compound  space group  theory  result
SrBi2O6  P-31m  r2SCAN  conventional cell volume (Z = 1) 144.5 Å³; volume per atom 16.06 Å³
Ta5Pt  Cmmm  PET-MAD-S 1.6 (machine-learned potential)  conventional cell volume (12 atoms) 209.0 Å³
InGaAsP  R3m  PET-OMAD-S (machine-learned potential)  conventional cell volume (hexagonal axes) 289.1 Å³; number of formula units Z 3
YbZn2As2  P-3m1  r2SCAN  conventional cell volume 101.9 Å³; number of formula units Z 1